V2Mo (space group Fd-3m) by DFT (PBE) => cell volume (Z = 8) 344.3 Å³, volume per atom 14.34 Å³